| crystal | space group | theory | net magnetic moment [μB per formula unit] |
|---|---|---|---|
| RbCuHfS3 | No. 63 | GGA-PBE | 0.00 |